Calculated properties

- tetragonal BaFe₂As₂ (#139): DFT (PBE) cell volume V (Z = 2) 203.9 Å³, volume per atom 20.39 Å³
- SrAu2PdGe (Imm2): BEEF-vdW unit cell volume 224.4 Å³, number of atoms in the cell 10
- Mo1 Se3 Te1 Zr1 (#156): r²SCAN+rVV10 volume of the conventional unit cell 144.8 Å³, number of atoms in the cell 6
- Al4 Mg1 Y1 (#71): SG4 cell volume 233.2 Å³, number of atoms in the cell 12, volume per atom 19.44 Å³
- O1 Ti1 Zr3 (#221): r²SCAN+D3(BJ) unit cell volume 88.40 Å³, number of atoms in the cell 5
- Co1 Fe1 Te2 (#164): PET-OMat-S (machine-learned potential) cell volume 69.23 Å³, number of atoms in the cell 4
- FeH3 (Pm-3m): DFT (r2SCAN) unit cell volume (4 atoms) 18.92 Å³
- A15 Nb3Si (Pm-3n): PET-OMAD-S (machine-learned potential) unit-cell volume (Z = 2) 129.7 Å³, volume per atom 16.22 Å³
- ordered Sn₀.₆Si₀.₃Ge₀.₁ (#160): MACE-MPA-0 (machine-learned potential) unit cell volume (hexagonal axes, 30 atoms) 872.6 Å³
- Cr3GeTe3 (P63/m): DFT (r2SCAN) unit cell volume (14 atoms) 348.6 Å³
- 2H-NbS₂: GFN1-xTB (tight binding) (remark: doubtful: it relaxed to a cell whose proportions differ from the given one's by over 8%) unit cell volume (6 atoms) 93.67 Å³
- Nb1 O4 Sc1 (#12): DFT (PBEsol) conventional cell volume (Z = 4) 325.7 Å³
- Fe2 Ni3 (#164): PET-OMat-S (machine-learned potential) cell volume V 111.4 Å³, number of atoms in the cell 10
- Br4 Cs2 Ge1 (#139): DFT (PBEsol) conventional cell volume 530.9 Å³, number of atoms in the cell 14
- S8 Sc1 Tb6 (#225): DFT (r2SCAN) conventional cell volume (60 atoms) 1334 Å³
- ordered Hf₀.₅Ti₀.₅O₂ (#4): SevenNet-0 (machine-learned potential) cell volume V (12 atoms) 125.2 Å³